La2 Pd4 Zn3 (Cmce)
functional: r²SCAN
bulk modulus B: 99 GPa

Y3Mg3Ir2Pd (P-62m)
functional: r²SCAN
bulk modulus B: 91 GPa

Dy1 Ga3 (Pm3̄m)
functional: r²SCAN
bulk modulus B: 75 GPa

Bi2 Zn1 Zr6 (P6̄2m)
functional: r²SCAN
bulk modulus B: 108 GPa

Al1 Cu2 Y5 (I4/mcm)
functional: r²SCAN
bulk modulus B: 57 GPa

1:2 ordered perovskite barium nickel niobate
functional: r²SCAN+U
bulk modulus B: 150 GPa

Hf5 Sc1 Si4 (P4/m)
functional: r²SCAN
bulk modulus B: 141 GPa

Ni2 W1 (Immm)
functional: r²SCAN
bulk modulus B: 277 GPa

BiSbO₄ (bismuth antimonate) (Pnna)
functional: r²SCAN+rVV10
bulk modulus B: 129 GPa

Cu1 Li1 O2 (R3̄m)
functional: r²SCAN+U
bulk modulus B: 134 GPa

B8 Ta3 Ti1 (P6/mmm)
functional: r²SCAN
bulk modulus B: 301 GPa

As1 C2 In1 Ti4 (P6̄m2)
functional: r²SCAN
bulk modulus B: 151 GPa

Hf3Zn2In (P4/mmm)
functional: r²SCAN
bulk modulus B: 113 GPa

Ir6 Mn1 Mo1 (P4/mmm)
functional: r²SCAN
bulk modulus B: 324 GPa

C1 Ge2 Si1 Sn4 (Amm2)
functional: PET-MAD-S 1.6 (machine-learned potential)
bulk modulus B: 58 GPa

SrCdGa3 (I-4m2)
functional: r²SCAN
bulk modulus B: 55 GPa

Cd2 In1 Li1 Se4 (I4̄2m)
functional: PET-MAD-S 1.6+D3(BJ) (machine-learned potential)
bulk modulus B: 42 GPa

Ir1 Sn1 Sr1 Zn1 (R3m)
functional: r²SCAN
bulk modulus B: 69 GPa

Cu1 Pd2 Zn3 (P4/mmm)
functional: r²SCAN
bulk modulus B: 151 GPa

Al2 Fe1 Ni1 Pt2 Ti2 (P4̄m2)
functional: r²SCAN
bulk modulus B: 187 GPa

As1 Fe4 P3 Ra2 (Amm2)
functional: PET-MAD-S 1.6 (machine-learned potential)
bulk modulus B: 76 GPa

Ga3 In1 P1 Sb3 (Amm2)
functional: PET-MAD-S 1.6 (machine-learned potential)
bulk modulus B: 49 GPa

O8 Pb1 Si3 (P2/m)
functional: r²SCAN
bulk modulus B: 251 GPa

Au2 Nb1 (I4/mmm)
functional: r²SCAN
bulk modulus B: 171 GPa